Calculated properties

* scandium gallium boride Sc2GaB2 (Cmmm): r2SCAN size of the Ga NMR quadrupolar coupling CQ 10.1 MHz, position of the highest-frequency peak in the gallium NQR spectrum 5.10 MHz, principal EFG component Vzz at the B site 0.92 ×10²¹ V/m², asymmetry parameter of the electric field gradient at B 0.48, size of the B NMR quadrupolar coupling CQ 0.904 MHz, position of the highest-frequency peak in the boron NQR spectrum 0.469 MHz
* BGaNa2S4 (I-4): r2SCAN size of the B NMR quadrupolar coupling CQ 0.207 MHz, position of the highest-frequency peak in the boron NQR spectrum 0.104 MHz, principal EFG component Vzz at the S site 12.0 ×10²¹ V/m², asymmetry parameter of the electric field gradient at S 0.76, size of the S NMR quadrupolar coupling CQ 20.1 MHz, position of the highest-frequency peak in the sulfur NQR spectrum 11.0 MHz